First-principles data

Al3InP4 in Pmm2 by HSE06 hybrid DFT → volume of the conventional unit cell (8 atoms) 172.9 Å³, volume per atom 21.62 Å³
WNbS4 in P-3m1 by PBE+D3(BJ) → volume of the conventional unit cell (12 atoms) 216.0 Å³
AuCs3 in C2/m by optB86b-vdW → volume of the conventional unit cell 1135 Å³, number of atoms in the cell 16
TlAsSe2 in P2_1/c by r²SCANh → volume of the conventional unit cell (Z = 16) 1862 Å³
BiCaSrBr in R3m by PET-MAD-S 1.6+D3(BJ) (machine-learned potential) → volume of the conventional unit cell (hexagonal axes, 12 atoms) 410.2 Å³
SrBa2O3 in Immm by rigid-ion Morse (force field) → volume of the conventional unit cell 234.1 Å³, number of atoms in the cell 12
2H-WTe2 in P63/mmc by rev-vdW-DF2 → volume of the conventional unit cell 152.9 Å³, number of atoms in the cell 6, volume per atom 25.49 Å³
HP-Bi2O3 by r2SCAN meta-GGA → volume of the conventional unit cell (Z = 4) 321.0 Å³, volume per atom 16.05 Å³
K5Ti2F13 in Cm by r2SCAN meta-GGA → volume of the conventional unit cell 683.2 Å³, number of atoms in the cell 40, volume per atom 17.08 Å³
HfCdCu2Se2Te2 in Fmm2 by r2SCAN meta-GGA → volume of the conventional unit cell (Z = 4) 866.4 Å³, volume per atom 27.07 Å³
HfSiCSn in P3m1 by SCAN+rVV10 → volume of the conventional unit cell (4 atoms) 73.72 Å³
Pt4Pd5Si4 in I4/m by r2SCAN meta-GGA → volume of the conventional unit cell (Z = 2) 375.7 Å³, volume per atom 14.45 Å³
LaYCu2O6 in R32 by HSE06 hybrid DFT → volume of the conventional unit cell (hexagonal axes) 331.4 Å³, number of atoms in the cell 30
TiHfO4 in P2_1/m by MACE-MPA-0 (machine-learned potential) → volume of the conventional unit cell (12 atoms) 132.5 Å³, volume per atom 11.04 Å³
NpSr2Rb2O6 in C2/m by r2SCAN meta-GGA → volume of the conventional unit cell 440.7 Å³, number of atoms in the cell 22, volume per atom 20.03 Å³
Sn3Pb3STe5 in Pmmm by SevenNet-0 (machine-learned potential) → volume of the conventional unit cell (Z = 1) 395.2 Å³
AlGaIn2N4 in P3m1 by GFN1-xTB (tight binding) → volume of the conventional unit cell 119.9 Å³, number of atoms in the cell 8
Rh3SbTe2 in Cmcm by r²SCAN+rVV10 → volume of the conventional unit cell (Z = 4) 467.0 Å³
Cd4CsN2As in P4/mmm by PET-MAD-S 1.6 (machine-learned potential) → volume of the conventional unit cell (8 atoms) 179.0 Å³
ZrSiCSn in P3m1 by GGA-PBE → volume of the conventional unit cell 154.8 Å³, number of atoms in the cell 8
C3H12GaN in R3m by PET-MAD-S 1.6+D3(BJ) (machine-learned potential) → volume of the conventional unit cell (hexagonal axes, Z = 3) 485.0 Å³
NbHfAsP in P-6m2 by r2SCAN meta-GGA → volume of the conventional unit cell (Z = 2) 143.3 Å³
CrGa2B2 in Imm2 by GGA-PBE → volume of the conventional unit cell (10 atoms) 118.8 Å³, volume per atom 11.88 Å³
GaCl in R-3m by PBE+D3(BJ) → volume of the conventional unit cell (hexagonal axes) 298.9 Å³, number of formula units Z 6
ZrNbC2 in R-3m by PET-MAD-S 1.6 (machine-learned potential) → volume of the conventional unit cell (hexagonal axes, Z = 3) 144.5 Å³
Ga2AlGe3As3O18 in P42nm by r²SCAN+rVV10 → volume of the conventional unit cell 497.9 Å³, number of atoms in the cell 54
Al3In2PAs4 in Cm by r2SCAN meta-GGA → volume of the conventional unit cell 488.4 Å³, number of formula units Z 2
MnCoPd6 in P4/mmm by SevenNet-l3i5 (machine-learned potential) → volume of the conventional unit cell (8 atoms) 119.4 Å³
VN in I41md by r2SCAN meta-GGA → volume of the conventional unit cell 67.84 Å³, number of atoms in the cell 8
In4NAs3 in Cm by GGA-PBEsol → volume of the conventional unit cell 390.9 Å³, number of atoms in the cell 16
IrTeI in P3m1 by HSE06+D3(BJ) (remark: doubtful: it relaxed to a cell whose proportions differ from the given one's by over 8%) → volume of the conventional unit cell 74.89 Å³, number of atoms in the cell 3
Mn2O3F in C2 by r²SCAN+U → volume of the conventional unit cell (36 atoms) 360.4 Å³, volume per atom 10.01 Å³